[HSE06 hybrid DFT] triclinic K3MnFeS4 (P1): unit cell volume = 262.3 Å³, number of formula units Z = 1
[r2SCAN meta-GGA] BaMgAu2Al2 (P-3m1): volume of the conventional unit cell (Z = 1) = 139.1 Å³
[r2SCAN meta-GGA] trigonal RbKCd2As2 (P-3m1): volume of the conventional unit cell (6 atoms) = 186.2 Å³
[SevenNet-l3i5 (machine-learned potential)] BaCuO2 (Cmmm): cell volume V (Z = 4) = 254.7 Å³
[MACE-MPA-0 (machine-learned potential)] monoclinic V2CoNi3 (C2): cell volume (12 atoms) = 137.9 Å³, volume per atom = 11.49 Å³
[PET-OMat-S (machine-learned potential)] tetragonal Mo8Zn (I4/mmm): unit-cell volume = 281.6 Å³, number of formula units Z = 2
[r2SCAN+D4] Ga4BP4Sb (R3m): volume of the conventional unit cell (hexagonal axes) = 595.3 Å³, number of atoms in the cell = 30, volume per atom = 19.84 Å³
[PET-OMat-S (machine-learned potential)] trigonal GaAl2Sb2As (P3m1): unit cell volume (Z = 1) = 167.0 Å³